DFT results

According to r²SCAN+rVV10, In3AlAs4 (P-43m, #215) has an average linear thermal expansion coefficient at 100 K of 1.9 10⁻⁶/K, an average linear thermal expansion coefficient at 200 K of 4.2 10⁻⁶/K, an average linear thermal expansion coefficient at 300 K of 5.0 10⁻⁶/K, an average linear thermal expansion coefficient at 400 K of 5.3 10⁻⁶/K, an average linear thermal expansion coefficient at 500 K of 5.4 10⁻⁶/K and an average linear thermal expansion coefficient at 700 K of 5.5 10⁻⁶/K.
At the r²SCAN+rVV10 level, AgScTe2 (I-42d, #122) shows a computed band gap of 1.57 eV.
According to HSE06+D3, CdClI (P-1, #2) has a volume of 31.6 A^3/atom.
At the r²SCAN+rVV10 level, Zn(H2PO4)2·2H2O (P21/c, #14) shows a Zn RMS displacement per axis at 298 K of 0.099 Å, a H RMS displacement per axis at 298 K of 0.162 Å, a P RMS displacement per axis at 298 K of 0.095 Å and an O RMS displacement per axis at 298 K of 0.124 Å.
According to DFT-PBEsol, Mg2HfO4 (Imma) has a computed band gap of 4.26 eV.
At the r²SCAN+rVV10 level, Sm(NH2SO3)3·2H2O (P-1, #2) shows a shear elastic modulus of 17.8 GPa, a Young's modulus of 44.8 GPa, a Poisson coefficient of 0.26, a volumetric mass density of 2.86 g/cm³, a hydrostatic bulk modulus of 28.1 GPa and a universal anisotropy index A^U of 1.1.
According to DFT-r2SCAN, TiGeO4 (Cmmm, #65) (temperature: 300) has a r2SCAN-BTE phonon thermal conductivity at 300 K, maximised over all directions of 27.62 W/mK, a κL (avg., isotopically pure, 300 K, r2SCAN-BTE) of 19.29 W/mK, a 4-phonon to total scattering rate ratio for heat-carrying modes (phonon BTE, r2SCAN, 300 K) of 6.5 %, a cutoff MFP giving half of the total lattice thermal conductivity at 300 K by the BTE with the r2SCAN meta-GGA of 23.2 nm, a lattice contribution to the thermal conductivity along a at 300 K (Boltzmann transport, r2SCAN functional) of 12.81 W/mK and a b-axis κl at T = 300 K obtained by solving the BTE with the r²SCAN functional of 16.54 W/mK.
At the r²SCAN with HSE06's shift level, amorphous Ge31As18Se27Te24 (remark: a learned potential made the glass) shows a refractive index at 1550 nm of 3.708.